Formula & Symmetry & Functional & Result \\
\hline
Rb3LiHg2F9 & P-3m1 & r2SCAN & magnetisation 0.048 T; spin polarisation at Fermi level -99 % \\
Rb3Bi2NpSe6 & C2/m & HSE06 & theoretical band gap 2.11 eV \\